{"compound": "Sr2LuNbO6 double perovskite", "system": "for T = 600 K", "method": "r2SCAN", "median heat-carrier MFP [nm]": 8.7, "median heat-carrier speed [km/s]": 2.8, "median phonon scattering time for heat-carrying modes [ps]": 2.9}
{"compound": "BaTe2", "space_group": "I4/mcm, no. 140", "system": "for T = 300 K", "method": "r2SCAN+rVV10", "median heat-carrier MFP [nm]": 9.9, "median heat-carrier speed [km/s]": 1.6, "median phonon scattering time for heat-carrying modes [ps]": 7.5}